Computed values

Sr2CaP4 (Fdd2) (at 300 K) was studied in r²SCAN+rVV10, where its lattice thermal conductivity within one 100 nm grain (a) equals 1.6 W/(m K), its lattice thermal conductivity within one 100 nm grain (b) equals 1.2 W/(m K) and its lattice thermal conductivity within one 100 nm grain (c) equals 1.7 W/(m K).
Sr2Bi2O5 (P2_1/m) (at 300 K) was studied in r2SCAN meta-GGA, where its lattice thermal conductivity within one 100 nm grain (a) equals 1.4 W/(m K), its lattice thermal conductivity within one 100 nm grain (b) equals 2.4 W/(m K) and its lattice thermal conductivity within one 100 nm grain (c) equals 2.5 W/(m K).
Within r²SCAN+rVV10, KNdGeS4 (P2_1) (at 600 K) is found to have a lattice thermal conductivity within one 100 nm grain (a) of 0.67 W/(m K), a lattice thermal conductivity within one 100 nm grain (b) of 0.56 W/(m K) and a lattice thermal conductivity within one 100 nm grain (c) of 0.36 W/(m K).
Rh2O3(II)-type Fe2O3 (Pbcn) (at 300 K) was studied in r²SCAN+U, where its lattice thermal conductivity within one 100 nm grain (a) equals 5.8 W/(m K), its lattice thermal conductivity within one 100 nm grain (b) equals 6.1 W/(m K) and its lattice thermal conductivity within one 100 nm grain (c) equals 5.9 W/(m K).
NiHfCl6 (P-31c) (at 300 K) was studied in r²SCAN+U+rVV10, where its lattice thermal conductivity within one 100 nm grain (a) equals 2.2 W/(m K), its lattice thermal conductivity within one 100 nm grain (b) equals 2.2 W/(m K) and its lattice thermal conductivity within one 100 nm grain (c) equals 0.57 W/(m K).
Within r2SCAN meta-GGA, CuZn2(PO4)2 (P-1) (at 300 K) is found to have a lattice thermal conductivity within one 100 nm grain (a) of 5.3 W/(m K), a lattice thermal conductivity within one 100 nm grain (b) of 4.2 W/(m K) and a lattice thermal conductivity within one 100 nm grain (c) of 3.8 W/(m K).
BiScO4 (P2/c) (at 600 K) was studied in r2SCAN meta-GGA, where its lattice thermal conductivity within one 100 nm grain (a) equals 3.8 W/(m K), its lattice thermal conductivity within one 100 nm grain (b) equals 3.4 W/(m K) and its lattice thermal conductivity within one 100 nm grain (c) equals 4.2 W/(m K).
Within r²SCAN+rVV10, In2TeSe2 (I4_1md) (at 300 K) is found to have a lattice thermal conductivity within one 100 nm grain (a) of 0.85 W/(m K), a lattice thermal conductivity within one 100 nm grain (b) of 0.85 W/(m K) and a lattice thermal conductivity within one 100 nm grain (c) of 0.69 W/(m K).
Within r2SCAN meta-GGA, RbNd2CuS4 (Cmcm) (at 300 K) is found to have a lattice thermal conductivity within one 100 nm grain (a) of 2.4 W/(m K), a lattice thermal conductivity within one 100 nm grain (b) of 1.1 W/(m K) and a lattice thermal conductivity within one 100 nm grain (c) of 1.3 W/(m K).
Within r2SCAN meta-GGA, TbB3O6 (Pbcn) (at 600 K) is found to have a lattice thermal conductivity within one 100 nm grain (a) of 1.9 W/(m K), a lattice thermal conductivity within one 100 nm grain (b) of 2.0 W/(m K) and a lattice thermal conductivity within one 100 nm grain (c) of 5.6 W/(m K).
Within r2SCAN meta-GGA, SrZn2O3 (Immm) (at 300 K) is found to have a lattice thermal conductivity within one 100 nm grain (a) of 3.8 W/(m K), a lattice thermal conductivity within one 100 nm grain (b) of 3.7 W/(m K) and a lattice thermal conductivity within one 100 nm grain (c) of 2.9 W/(m K).
Within r2SCAN meta-GGA, ZrSnO4 (C2/c) (at 600 K) is found to have a lattice thermal conductivity within one 100 nm grain (a) of 3.5 W/(m K), a lattice thermal conductivity within one 100 nm grain (b) of 2.3 W/(m K) and a lattice thermal conductivity within one 100 nm grain (c) of 3.1 W/(m K).
Within r2SCAN meta-GGA, Sr4GaTaO8 (Cmmm) (at 300 K) is found to have a lattice thermal conductivity within one 100 nm grain (a) of 3.1 W/(m K), a lattice thermal conductivity within one 100 nm grain (b) of 2.3 W/(m K) and a lattice thermal conductivity within one 100 nm grain (c) of 2.9 W/(m K).
Mn3B4 (Immm) (at 600 K) was studied in r2SCAN meta-GGA (remark: metallic, and in good metals electrons carry most of the heat; by PBEsol, their part is 22 W/(m K) at 300 K; the lattice part leaves out scattering by electrons, so may be too high), where its lattice thermal conductivity within one 100 nm grain (a) equals 18 W/(m K), its lattice thermal conductivity within one 100 nm grain (b) equals 14 W/(m K) and its lattice thermal conductivity within one 100 nm grain (c) equals 10 W/(m K).
La2ZnS4 (Pnma) (at 300 K) was studied in r²SCAN+rVV10, where its lattice thermal conductivity within one 100 nm grain (a) equals 1.0 W/(m K), its lattice thermal conductivity within one 100 nm grain (b) equals 1.8 W/(m K) and its lattice thermal conductivity within one 100 nm grain (c) equals 1.4 W/(m K).
La3CoGaS7 (P6_3) (at 300 K) was studied in r2SCAN meta-GGA, where its lattice thermal conductivity within one 100 nm grain (a) equals 0.88 W/(m K), its lattice thermal conductivity within one 100 nm grain (b) equals 0.88 W/(m K) and its lattice thermal conductivity within one 100 nm grain (c) equals 1.3 W/(m K).
Hf2ZrNi4Bi4 (I-42m) (at 600 K) was studied in r2SCAN meta-GGA, where its lattice thermal conductivity within one 100 nm grain (a) equals 2.4 W/(m K), its lattice thermal conductivity within one 100 nm grain (b) equals 2.4 W/(m K) and its lattice thermal conductivity within one 100 nm grain (c) equals 2.2 W/(m K).
Cu6GeNbS8 (P6_3mc) (at 600 K) was studied in r2SCAN meta-GGA (remark: metallic, and in good metals electrons carry most of the heat; the lattice part leaves out scattering by electrons, so may be too high), where its lattice thermal conductivity within one 100 nm grain (a) equals 1.4 W/(m K), its lattice thermal conductivity within one 100 nm grain (b) equals 1.4 W/(m K) and its lattice thermal conductivity within one 100 nm grain (c) equals 1.3 W/(m K).
BaSrSi (Pnma) (at 600 K) was studied in r2SCAN meta-GGA, where its lattice thermal conductivity within one 100 nm grain (a) equals 0.59 W/(m K), its lattice thermal conductivity within one 100 nm grain (b) equals 0.61 W/(m K) and its lattice thermal conductivity within one 100 nm grain (c) equals 0.55 W/(m K).
Within r²SCAN+U, BaFe2O4 (Cmc21) (at 600 K) is found to have a lattice thermal conductivity within one 100 nm grain (a) of 1.2 W/(m K), a lattice thermal conductivity within one 100 nm grain (b) of 1.1 W/(m K) and a lattice thermal conductivity within one 100 nm grain (c) of 1.2 W/(m K).
Within r²SCAN+rVV10, Ba2SiTe2Se2 (P21/m) (at 300 K) is found to have a lattice thermal conductivity within one 100 nm grain (a) of 0.71 W/(m K), a lattice thermal conductivity within one 100 nm grain (b) of 1.1 W/(m K) and a lattice thermal conductivity within one 100 nm grain (c) of 0.80 W/(m K).
Within r²SCAN+U, V2SiO4 (Pnma) (at 600 K) is found to have a lattice thermal conductivity within one 100 nm grain (a) of 4.6 W/(m K), a lattice thermal conductivity within one 100 nm grain (b) of 6.1 W/(m K) and a lattice thermal conductivity within one 100 nm grain (c) of 7.9 W/(m K).
CdSe (P6_3mc) (at 300 K) was studied in r²SCAN+rVV10, where its lattice thermal conductivity within one 100 nm grain (a) equals 2.8 W/(m K), its lattice thermal conductivity within one 100 nm grain (b) equals 2.8 W/(m K) and its lattice thermal conductivity within one 100 nm grain (c) equals 2.6 W/(m K).
Within r2SCAN meta-GGA, CuZnP2O7 (P-1) (at 600 K) is found to have a lattice thermal conductivity within one 100 nm grain (a) of 2.5 W/(m K), a lattice thermal conductivity within one 100 nm grain (b) of 2.6 W/(m K) and a lattice thermal conductivity within one 100 nm grain (c) of 1.5 W/(m K).
Within r2SCAN meta-GGA, SrCa5O6 (C2/m) (at 600 K) is found to have a lattice thermal conductivity within one 100 nm grain (a) of 3.3 W/(m K), a lattice thermal conductivity within one 100 nm grain (b) of 3.0 W/(m K) and a lattice thermal conductivity within one 100 nm grain (c) of 3.4 W/(m K).
Within r²SCAN+U, CaMnP2O7 (P-1) (at 300 K) is found to have a lattice thermal conductivity within one 100 nm grain (a) of 2.1 W/(m K), a lattice thermal conductivity within one 100 nm grain (b) of 1.8 W/(m K) and a lattice thermal conductivity within one 100 nm grain (c) of 2.3 W/(m K).
Zn3Te2Se (Cc) (at 300 K) was studied in r²SCAN+rVV10, where its lattice thermal conductivity within one 100 nm grain (a) equals 4.9 W/(m K), its lattice thermal conductivity within one 100 nm grain (b) equals 4.4 W/(m K) and its lattice thermal conductivity within one 100 nm grain (c) equals 4.9 W/(m K).
Li2AgSbS4 (I-4) (at 300 K) was studied in r2SCAN meta-GGA, where its lattice thermal conductivity within one 100 nm grain (a) equals 0.93 W/(m K), its lattice thermal conductivity within one 100 nm grain (b) equals 0.93 W/(m K) and its lattice thermal conductivity within one 100 nm grain (c) equals 0.86 W/(m K).
Within r2SCAN meta-GGA, Na5GdMo4O16 (I4_1/a) (at 300 K) is found to have a lattice thermal conductivity within one 100 nm grain (a) of 1.2 W/(m K), a lattice thermal conductivity within one 100 nm grain (b) of 1.2 W/(m K) and a lattice thermal conductivity within one 100 nm grain (c) of 1.1 W/(m K).
Within r²SCAN+rVV10, SiS (Cmc2_1) (at 300 K) is found to have a lattice thermal conductivity within one 100 nm grain (a) of 15 W/(m K), a lattice thermal conductivity within one 100 nm grain (b) of 0.65 W/(m K) and a lattice thermal conductivity within one 100 nm grain (c) of 13 W/(m K).
Within r2SCAN meta-GGA, NaNbSeS (P6_3mc) (at 600 K) is found to have a lattice thermal conductivity within one 100 nm grain (a) of 5.0 W/(m K), a lattice thermal conductivity within one 100 nm grain (b) of 5.0 W/(m K) and a lattice thermal conductivity within one 100 nm grain (c) of 1.2 W/(m K).
beta-TiBr3 (P6_3/mcm) (at 300 K) was studied in r²SCAN+U+rVV10, where its lattice thermal conductivity within one 100 nm grain (a) equals 0.58 W/(m K), its lattice thermal conductivity within one 100 nm grain (b) equals 0.58 W/(m K) and its lattice thermal conductivity within one 100 nm grain (c) equals 7.7 W/(m K).